First-principles data

Compound  Symmetry  Functional  CV at 50 K [J/(mol K)]  CV at 100 K [J/(mol K)]  CV at 200 K [J/(mol K)]  CV at 298 K [J/(mol K)]  CV at 600 K [J/(mol K)]  CV at 1000 K [J/(mol K)]
monoclinic Fe₂P₂O₇  P2₁/c  r2SCAN+U  29  76  143  182  238  260
tetragonal strontium calcium molybdenum oxide SrCaMo₂O₈  I4̄m2  r2SCAN  55  125  194  229  274  289